Simulation summary

compound, space group, system, functional, remark, result
Bi2Ge2S5, #164, -, HSE06 + spin-orbit coupling, -, undoped a-axis Seebeck coefficient at room temperature -284 uV/K; undoped a-axis Seebeck coefficient at 600 K -81 uV/K; intrinsic S_cc(300 K) 825 uV/K; intrinsic S_cc(600 K) 595 uV/K; intrinsic S_cc(900 K) 468 uV/K
molybdenum(V) oxide, #141, -, DFT-r2SCAN, -, magnetic moment 0.00 μB/atom
ZrGe2O6, #136, -, DFT-r2SCAN, -, calculated minimum vertical gap between the valence and conduction bands 3.24 eV
CaMg3SiN4, #88, Sm_Ca defect, r²SCAN with HSE06 band edges, further charges may be stable, "zero-phonon line for hole capture in charge state 0 3.18 eV; Franck–Condon shift for hole capture at charge 0 0.67 eV; mean phonon energy E_ph for capture of a hole by the 0 charge state 56 meV; S (Huang–Rhys, lower bound) for h⁺ capture at q = 0 12.1; classical barrier ΔE_b for non-radiative hole capture in the 0 charge state 2.33 eV; PL peak position for radiative hole capture by the 0 charge state 2.50 eV"
C5H13Cl3N2Zn, #4, -, DFT-r2SCAN, -, r2SCAN band gap without spin-orbit coupling 5.76 eV
Ag2SiS3, #15, -, DFT-HSE06, -, calculated band gap E_g 1.99 eV
cubic scandia, #206, B_O defect, DD-RSH-CAM, -, "zero-phonon line for hole capture in charge state +2 4.75 eV; Franck–Condon shift for hole capture at charge +2 0.99 eV; mean phonon energy E_ph for capture of a hole by the +2 charge state 66 meV; S (Huang–Rhys, lower bound) for h⁺ capture at q = +2 15.1; classical barrier ΔE_b for non-radiative hole capture in the +2 charge state 3.54 eV; PL peak position for radiative hole capture by the +2 charge state 3.75 eV"
CsNa2PS4, #121, -, r²SCAN+rVV10, -, formation energy relative to the convex hull 25 meV per atom; cohesive energy per atom 3.46 eV atom⁻¹; volumetric mass density 2.63 g cm⁻³
Rb2SnIBr5, #107, -, r²SCAN+rVV10, -, effective hole mass parallel to the ab plane 2.0 m₀; c-axis hole effective mass 0.74 m₀
Cs4BeBi2, R-3m, -, SG4, -, lowest q = 0 optical phonon frequency ν_opt (minus sign if imaginary) 20.81 cm^-1
Cs3RbOCl2, #71, -, r²SCAN+rVV10 shifted to the HSE06 gap, -, static refractive index n(0) 1.63; clamped-ion dielectric permittivity ε(∞) 2.65; real refractive index (589 nm) 1.66; double refraction at long wavelengths 0.081; birefringence Δn at 589 nm 0.103; absorption threshold for vertical transitions at α = 1 μm⁻¹ 3.40 eV
wurtzite ZnO, P63mc, "Mn on Zn's site, in the growth that favours it most", r²SCAN with HSE06 band edges, -, defect formation enthalpy with the Fermi energy at midgap -0.14 eV
Be3ZnS2Se2, #160, -4.5% (0001) biaxial strain, WC, -, calculated band gap E_g 0.90 eV
Rb3Tl2Br5, #12, -, r²SCAN+rVV10, -, cell volume per atom 38.4 Å³ per atom
BaMg3Cu, Pm-3m, -, DFT-r2SCAN, -, K_0 33 GPa
Y2Zn2Te, #166, partner: Mg(0001), DFT-r2SCAN, -, r²SCAN adhesion energy per unit area on magnesium (0001) 1.30 J m-2; wetting ratio with the magnesium (0001) surface calculated using the r²SCAN meta-GGA 1.067